DFT results

Q: What does r²SCAN give for tetragonal Zn8Pd4Ba (I4/mmm)?
A: The 5p orbital population per Ba atom (occupied states) is 6.0, the mean energy of the filled barium 5p states measured from the Fermi level is -13.58 eV, the 4d orbital population per Pd atom (occupied states) is 9.6, the mean energy of the filled palladium 4d states measured from the Fermi level is -3.37 eV, the 3d orbital population per Zn atom (occupied states) is 10 and the mean energy of the filled zinc 3d states measured from the Fermi level is -7.58 eV.

Task: estimate the r²SCAN+rVV10 result for orthorhombic Ga5P3Te3 (Pmm2) (at 300 K).
Answer: a-axis κph within one 100 nm crystallite 8.0 W/m·K, b-axis lattice thermal conductivity of a single 100 nm grain 2.9 W/m·K and lattice thermal conductivity along the c axis within a single 100 nm grain 3.2 W/m·K